compound & method & average spin moment per Cu atom including induced moments [μ_B] \\
\hline
bonattite (CuSO4·3H2O) & r²SCAN+U+rVV10 & 1 \\